First-principles data

Te in place of Si at the interface of TiSi(001) on Si(111), 1.95×10¹⁴ per cm²
functional: r2SCAN
remark: a lone dopant may differ; an idealized interface; this method failed its lab check
electron Schottky barrier height: 0.08 eV
Schottky barrier height for holes: 0.69 eV

Ba/ZnTe(001) stack
functional: r2SCAN with HSE06 band edges
remark: this method failed a lab check: a barrier's change between two contacts on one III–V crystal; this method failed a lab check: a barrier's change between two nitrides or other such compounds on Si or Ge
n-type SBH: 0.41 eV
p-type SBH: 1.55 eV

Sr/AlAs(110) stack
functional: r2SCAN with HSE06 band edges
remark: this method failed a lab check: a barrier's change between two contacts on one III–V crystal; this method failed a lab check: a barrier's change between two nitrides or other such compounds on Si or Ge
n-type SBH: 0.68 eV
p-type SBH: 1.31 eV

I4/mcm CuAl2(110) on F-43m ZnSe(100)
functional: r2SCAN+rVV10 with HSE06 band edges
remark: this method failed a lab check: a barrier's change between two metals on one substrate
n-type SBH: 0.995 eV
p-type SBH: 1.35 eV